Compound & Symmetry & Case & Method & Result \\
\hline
Sn$_3$Ge$_4$C & P3m1 & at a pressure of 1.5 GPa & GFN1-xTB (tight binding) & lowest Γ-point phonon frequency excluding acoustic modes (imaginary reported as negative) -33.47 cm⁻¹ \\
Ti$_3$CO$_8$ & P1 & - & HSE06 & lowest Γ-point phonon frequency excluding acoustic modes (imaginary reported as negative) 36.06 cm⁻¹ \\
AlHgSCl & P3m1 & - & LDA & lowest Γ-point phonon frequency excluding acoustic modes (imaginary reported as negative) 26.44 cm⁻¹ \\
Ag$_2$Au & C2/m & -2.25% equibiaxial strain in (001), other strain components zero & EAM (force field) & lowest Γ-point phonon frequency excluding acoustic modes (imaginary reported as negative) 66.58 cm⁻¹ \\
Pb$_4$SnSe$_4$Te & R3m & - & rVV10 & lowest Γ-point phonon frequency excluding acoustic modes (imaginary reported as negative) 30.49 cm⁻¹ \\
NbTiHfN$_3$ & I4mm & at a pressure of 3 GPa & PBEsol & lowest Γ-point phonon frequency excluding acoustic modes (imaginary reported as negative) 133.7 cm⁻¹ \\
AlZnV$_4$C$_2$ & P$\bar{6}$m2 & - & PET-OMat-S (machine-learned potential) & lowest Γ-point phonon frequency excluding acoustic modes (imaginary reported as negative) 94.25 cm⁻¹ \\
Cu$_2$AuMg & I$\bar{4}$m2 & - & EAM (force field) & lowest Γ-point phonon frequency excluding acoustic modes (imaginary reported as negative) 87.78 cm⁻¹ \\
Rb2NaAsBr2Cl4 & I4/mmm & on the lattice of Cs2NaAsBr2Cl4 & r2SCAN & lowest Γ-point phonon frequency excluding acoustic modes (imaginary reported as negative) -41.82 cm⁻¹; orientationally averaged electronic relative permittivity ε$_r$,∞ 3.144; mean long-wavelength refractive index 1.773; Δn (n$_e$ − n$_o$) 0.083 \\
Sc4TiVPt6 & C2/m & - & r2SCAN & lowest Γ-point phonon frequency excluding acoustic modes (imaginary reported as negative) -30.54 cm⁻¹ \\
Ag$_2$RbCl$_3$ & Immm & - & GAM & lowest Γ-point phonon frequency excluding acoustic modes (imaginary reported as negative) -48.14 cm⁻¹; orientationally averaged electronic relative permittivity ε$_r$,∞ 3.109; mean long-wavelength refractive index 1.763 \\
Bi$_3$AgS$_6$ & P$\bar{1}$ & -0.8% uniaxial deformation along [010] & optPBE-vdW & lowest Γ-point phonon frequency excluding acoustic modes (imaginary reported as negative) 29.09 cm⁻¹ \\
LaPdIn2Si & Imm2 & - & PBEsol & lowest Γ-point phonon frequency excluding acoustic modes (imaginary reported as negative) 37.09 cm⁻¹ \\
SnLi$_2$O$_3$ & Cmmm & +1.2% uniaxial deformation along [100] & PBEsol & lowest Γ-point phonon frequency excluding acoustic modes (imaginary reported as negative) 235.2 cm⁻¹ \\
Al$_3$IrWTi & Amm2 & - & PBEsol & lowest Γ-point phonon frequency excluding acoustic modes (imaginary reported as negative) 116.4 cm⁻¹ \\
Ba2SeH2 & I4/mmm & -1% biaxial strain in the (100) plane & PBEsol & lowest Γ-point phonon frequency excluding acoustic modes (imaginary reported as negative) 74.61 cm⁻¹ \\